Calculated properties

LiScGeO4 in Pnma, holes by HSE06 + SOC => Seebeck coefficient at 600 K and a carrier concentration of 1e+18 cm⁻³ 769 μV/K, Seebeck coefficient at 600 K and a carrier concentration of 1e+19 cm⁻³ 571 μV/K, Seebeck coefficient at 600 K and a carrier concentration of 1e+20 cm⁻³ 373 μV/K, Seebeck coefficient at 600 K and a carrier concentration of 1e+21 cm⁻³ 183 μV/K
dolomite-type BaSnB2O6, holes by r²SCAN + SOC (remark: The holes are so heavy that they may hop rather than move in bands, which the calculation assumes) => Seebeck coefficient at 600 K and a carrier concentration of 1e+18 cm⁻³ 843 μV/K, Seebeck coefficient at 600 K and a carrier concentration of 1e+19 cm⁻³ 645 μV/K, Seebeck coefficient at 600 K and a carrier concentration of 1e+20 cm⁻³ 446 μV/K, Seebeck coefficient at 600 K and a carrier concentration of 1e+21 cm⁻³ 247 μV/K
AlSiS in R-3m, holes by HSE06 + SOC => Seebeck coefficient at 600 K and a carrier concentration of 1e+18 cm⁻³ 584 μV/K, Seebeck coefficient at 600 K and a carrier concentration of 1e+19 cm⁻³ 386 μV/K, Seebeck coefficient at 600 K and a carrier concentration of 1e+20 cm⁻³ 190 μV/K, Seebeck coefficient at 600 K and a carrier concentration of 1e+21 cm⁻³ 31 μV/K
VAgTeO6 in P-31c, holes by HSE06 + SOC => Seebeck coefficient at 600 K and a carrier concentration of 1e+18 cm⁻³ 732 μV/K, Seebeck coefficient at 600 K and a carrier concentration of 1e+19 cm⁻³ 534 μV/K, Seebeck coefficient at 600 K and a carrier concentration of 1e+20 cm⁻³ 337 μV/K, Seebeck coefficient at 600 K and a carrier concentration of 1e+21 cm⁻³ 155 μV/K
ordered Mg0.75Hg0.25Se in P-43m, holes by r²SCAN + SOC => Seebeck coefficient at 600 K and a carrier concentration of 1e+18 cm⁻³ 694 μV/K, Seebeck coefficient at 600 K and a carrier concentration of 1e+19 cm⁻³ 496 μV/K, Seebeck coefficient at 600 K and a carrier concentration of 1e+20 cm⁻³ 302 μV/K, Seebeck coefficient at 600 K and a carrier concentration of 1e+21 cm⁻³ 140 μV/K
TiGaSbO6 in P4_2nm, holes by r²SCAN + SOC => Seebeck coefficient at 600 K and a carrier concentration of 1e+18 cm⁻³ 641 μV/K, Seebeck coefficient at 600 K and a carrier concentration of 1e+19 cm⁻³ 443 μV/K, Seebeck coefficient at 600 K and a carrier concentration of 1e+20 cm⁻³ 250 μV/K, Seebeck coefficient at 600 K and a carrier concentration of 1e+21 cm⁻³ 89 μV/K
TaZn2N3 in Cmc2_1, electrons by r²SCAN + SOC => Seebeck coefficient at 600 K and a carrier concentration of 1e+18 cm⁻³ -577 μV/K, Seebeck coefficient at 600 K and a carrier concentration of 1e+19 cm⁻³ -380 μV/K, Seebeck coefficient at 600 K and a carrier concentration of 1e+20 cm⁻³ -196 μV/K, Seebeck coefficient at 600 K and a carrier concentration of 1e+21 cm⁻³ -90 μV/K
CaTe2 in I4/mcm, holes by HSE06 + SOC => Seebeck coefficient at 600 K and a carrier concentration of 1e+18 cm⁻³ 395 μV/K, Seebeck coefficient at 600 K and a carrier concentration of 1e+19 cm⁻³ 271 μV/K, Seebeck coefficient at 600 K and a carrier concentration of 1e+20 cm⁻³ 107 μV/K
AlAuMg2Se4 in I-42m, electrons by HSE06 + SOC => Seebeck coefficient at 600 K and a carrier concentration of 1e+18 cm⁻³ -363 μV/K, Seebeck coefficient at 600 K and a carrier concentration of 1e+19 cm⁻³ -177 μV/K, Seebeck coefficient at 600 K and a carrier concentration of 1e+20 cm⁻³ -55 μV/K
InBi3O6 in R-3, electrons by r²SCAN + SOC => Seebeck coefficient at 600 K and a carrier concentration of 1e+18 cm⁻³ -703 μV/K, Seebeck coefficient at 600 K and a carrier concentration of 1e+19 cm⁻³ -505 μV/K, Seebeck coefficient at 600 K and a carrier concentration of 1e+20 cm⁻³ -309 μV/K, Seebeck coefficient at 600 K and a carrier concentration of 1e+21 cm⁻³ -136 μV/K
GaIn2As3 in I-4m2, electrons by r²SCAN + SOC (remark: The undoped crystal's own electrons and holes change the coefficient by 10 μV/K or more up to 10¹⁸ per cm³ at 600 K and up to 10¹⁸ at 900 K, and the second set's often at heavier doping and lower temperature too. Those values hang on the gap, and on giving electrons and holes the same relaxation time. r2SCAN usually makes a gap too narrow. HSE06 gives these bands a gap of 0.49 eV) => Seebeck coefficient at 600 K and a carrier concentration of 1e+18 cm⁻³ -140 μV/K, Seebeck coefficient at 600 K and a carrier concentration of 1e+19 cm⁻³ -66 μV/K
ordered Hf0.5Ti0.5S3 in Pm, electrons by HSE06 + SOC => Seebeck coefficient at 600 K and a carrier concentration of 1e+18 cm⁻³ -618 μV/K, Seebeck coefficient at 600 K and a carrier concentration of 1e+19 cm⁻³ -420 μV/K, Seebeck coefficient at 600 K and a carrier concentration of 1e+20 cm⁻³ -225 μV/K, Seebeck coefficient at 600 K and a carrier concentration of 1e+21 cm⁻³ -67 μV/K